DFT results

| formula | symmetry | functional | result |
|---|---|---|---|
| cadmium zinc oxide CdZnO2 | R3m | LDA | unit cell volume (hexagonal axes) 158.0 Å³; number of formula units Z 3; volume per atom 13.17 Å³ |
| cerium iron tin hydride CeFeSnH2 | Cmcm | r2SCAN | unit cell volume (20 atoms) 299.6 Å³ |
| 2H-CuAlO2 | P63/mmc | LDA | conventional cell volume 77.01 Å³; number of atoms in the cell 8 |
| copper zinc oxide CuZn2O3 | I-4m2 | MACE-MPA-0 (machine-learned potential) | unit cell volume 147.4 Å³; number of formula units Z 2 |
| nickel indium nitride Ni4In2N | I4/mmm | r2SCAN | unit cell volume (14 atoms) 188.0 Å³; volume per atom 13.43 Å³ |
| PbO | P4/nmm | LDA | unit cell volume 76.08 Å³; number of formula units Z 2 |
| PdBr2F | Immm | r2SCAN+rVV10 | volume of the unit cell 378.7 Å³; number of formula units Z 4 |
| HfTi2S4Se2 | P-3m1 | r2SCAN+D3(BJ) | volume of the unit cell (9 atoms) 190.5 Å³ |